Calculated properties

Formula & Space group & Case & Method & Binding energy (positive if they attract) (C_O(+2) + H_i(+1) + 2 e⁻ → C_O–H_i(+1)) [eV] & Binding energy (positive if they attract) (C_O(+2) + H_i(+1) + 4 e⁻ → C_O–H_i(-1)) [eV] \\
\hline
bixbyite indium oxide & Ia-3 & O-site C neighboring interstitial H & DFT-HSE06 & 0.75 & 1.03 \\